Computed values

At the DFT (PBEsol) level, BaPdRhCd (Pmn21) shows an electronic density of states near the Fermi level (within about 0.4 eV) of 0.650 states/eV per atom.

According to DFT (PBEsol), Ga2NiCo (P4/mmm) (superlattice with 3/3 periodicity) has an electronic density of states near the Fermi level (within about 0.4 eV) of 0.529 states/eV per atom, a spin polarization ratio near the Fermi energy of 3.58 % and a largest local spin magnetic moment μ_spin of 0.319 μ_B.